Computed values

Zr3Cu2In3 in P-62m / r²SCAN / avg. Im ε_inter for λ from 800 to 2500 nm 31
YSc3Zn4 in P4/mmm / r²SCAN / avg. Im ε_inter for λ from 800 to 2500 nm 14
La2NiN3 in Immm / r²SCAN / avg. Im ε_inter for λ from 800 to 2500 nm 7.2
Y2ScMgN in P4/mmm / r²SCAN / avg. Im ε_inter for λ from 800 to 2500 nm 18
Ti2MnCo in P4/mmm / r²SCAN / avg. Im ε_inter for λ from 800 to 2500 nm 23
HfRhAl in Pnma / r²SCAN / avg. Im ε_inter for λ from 800 to 2500 nm 35
Ta5Cr4Rh in P4/mmm / r²SCAN / avg. Im ε_inter for λ from 800 to 2500 nm 44
HfNiRhPt in Pmmm / r²SCAN / avg. Im ε_inter for λ from 800 to 2500 nm 20
EuIr4B4 in P42/n / r²SCAN / avg. Im ε_inter for λ from 800 to 2500 nm 23
YbTc2O8 in P-3m1 / r2SCAN+rVV10 / avg. Im ε_inter for λ from 800 to 2500 nm 3.7
LiMgGe in Pmmn / r²SCAN / avg. Im ε_inter for λ from 800 to 2500 nm 2.4
Ba2Al4Ge3Si in P-4m2 / r²SCAN / avg. Im ε_inter for λ from 800 to 2500 nm 18
Y4MgZn3 in Pmmm / r²SCAN / avg. Im ε_inter for λ from 800 to 2500 nm 17
ZrNbIn2 in P4/mmm / r²SCAN / avg. Im ε_inter for λ from 800 to 2500 nm 33
RbLuCuSe3 in Cmcm / r2SCAN+rVV10 / avg. Im ε_inter for λ from 800 to 2500 nm 4.7
Rh4GeSi3 in Pm / r²SCAN / avg. Im ε_inter for λ from 800 to 2500 nm 9.7
SrIrIn3 in Imma / r²SCAN / avg. Im ε_inter for λ from 800 to 2500 nm 22
Sc6C2S in P-31m / r²SCAN / avg. Im ε_inter for λ from 800 to 2500 nm 22
YRhSn in Pnma / r²SCAN / avg. Im ε_inter for λ from 800 to 2500 nm 32
Sr2CaZn2 in P4/mbm / r²SCAN / avg. Im ε_inter for λ from 800 to 2500 nm 35
HfNb2Si2 in P4/mbm / r²SCAN / avg. Im ε_inter for λ from 800 to 2500 nm 38
NdMn12 in I-4m2 / r²SCAN / avg. Im ε_inter for λ from 800 to 2500 nm 35
Pd4Au3Ge in I4/mmm / r²SCAN / avg. Im ε_inter for λ from 800 to 2500 nm 39
VFeCoIr in Pmmm / r²SCAN / avg. Im ε_inter for λ from 800 to 2500 nm 33
Zr2InC MAX phase / r²SCAN / avg. Im ε_inter for λ from 800 to 2500 nm 21
Ca2TiPt7P3 in I-4m2 / r²SCAN / avg. Im ε_inter for λ from 800 to 2500 nm 31
Ba2Pt4ZnAs3 in P-4m2 / r²SCAN / avg. Im ε_inter for λ from 800 to 2500 nm 20
ZrTi3Pd12 in P4/mmm / r²SCAN / avg. Im ε_inter for λ from 800 to 2500 nm 25
Sc3Nb2C4 in C2/m / r²SCAN / avg. Im ε_inter for λ from 800 to 2500 nm 21
NbNi6Sb in Pmm2 / r²SCAN / avg. Im ε_inter for λ from 800 to 2500 nm 42
La2ScIr4Ga3 in P-4m2 / r²SCAN / avg. Im ε_inter for λ from 800 to 2500 nm 25
Ba2Mg3AlSn4 in P-4m2 / r²SCAN / avg. Im ε_inter for λ from 800 to 2500 nm 12